At the PBE0 level, a C-for-Si substitution complexed with an As-for-Si substitution (C_Si–As_Si) in alpha-quartz silica shows a binding energy (positive if they attract) (As_Si(+1) + C_Si(0) → As_Si–C_Si(+1)) of 0.41 eV. At the HSE06 level, F in an interstitial position complexed with a S substitutional (F_i–S_Si) in silicon-I shows a binding energy (positive if they attract) (S_Si(0) + F_i(+1) → S_Si–F_i(+1)) of 1.95 eV and a binding energy (positive if they attract) (S_Si(+1) + F_i(-1) → S_Si–F_i(0)) of 1.58 eV. At the PBE0 level, a Si-for-Al substitution complexed with a Hf-for-Al substitution (Si_Al–Hf_Al) in θ-alumina (space group C2/m) shows a binding energy (positive if they attract) (Hf_Al(+1) + Si_Al(+1) → Hf_Al–Si_Al(+2)) of -0.42 eV, a binding energy (positive if they attract) (Hf_Al(-1) + Si_Al(+1) → Hf_Al–Si_Al(0)) of 1.32 eV, a binding energy (positive if they attract) (Hf_Al(-1) + Si_Al(0) → Hf_Al–Si_Al(-1)) of 1.50 eV and a binding energy (positive if they attract) (Hf_Al(-1) + Si_Al(-1) → Hf_Al–Si_Al(-2)) of 1.34 eV. According to HSE06, a missing Zr atom complexed with a Ta-for-Hf substitution (v_Zr–Ta_Hf) in HZO (space group Pc) (ordered arrangement of the alloy atoms) (remark: Ta_Hf–v_Zr can rearrange into a lower defect; v_Zr can rearrange into a lower defect) has a binding energy (positive if they attract) (Ta_Hf(+1) + v_Zr(-2) → Ta_Hf–v_Zr(-1)) of 0.68 eV, a binding energy (positive if they attract) (Ta_Hf(+1) + v_Zr(-4) → Ta_Hf–v_Zr(-3)) of 0.95 eV and a binding energy (positive if they attract) (Ta_Hf(0) + v_Zr(-4) → Ta_Hf–v_Zr(-4)) of 0.32 eV. According to HSE06, a missing C atom complexed with an Al-for-Si substitution (v_C–Al_Si) in zincblende silicon carbide has a binding energy (positive if they attract) (Al_Si(-1) + v_C(+2) → Al_Si–v_C(+1)) of 1.61 eV and a binding energy (positive if they attract) (Al_Si(-1) + v_C(+1) → Al_Si–v_C(0)) of 1.27 eV. At the HSE06 level, interstitial N next to interstitial N in wurtzite AlN (space group P63mc) shows a binding energy (positive if they attract) (N_i(+1) + N_i(+1) → N_i–N_i(+2)) of 1.92 eV, a binding energy (positive if they attract) (N_i(0) + N_i(+1) → N_i–N_i(+1)) of 2.08 eV, a binding energy (positive if they attract) (N_i(0) + N_i(0) → N_i–N_i(0)) of 1.62 eV, a binding energy (positive if they attract) (N_i(-1) + N_i(0) → N_i–N_i(-1)) of 0.91 eV and a binding energy (positive if they attract) (N_i(-1) + N_i(-1) → N_i–N_i(-2)) of 0.17 eV. According to HSE06, a S-for-O substitution complexed with a Ga-for-Zn substitution (S_O–Ga_Zn) in B4 zinc oxide (remark: the host may rearrange around S_O(+2)) has a binding energy (positive if they attract) (Fermi level at the valence band's top) of -0.34 eV. At the r2SCAN level, a Ti-for-Si substitution complexed with a P-for-Si substitution (Ti_Si–P_Si) in beta-silicon nitride (remark: some electrons of P_Si–Ti_Si(-5) may be the host's own; P_Si–Ti_Si(-5) may not be converged; some electrons of P_Si(-3) may be the host's own) shows a binding energy (positive if they attract) (P_Si(-3) + Ti_Si(-2) → P_Si–Ti_Si(-5)) of -0.81 eV.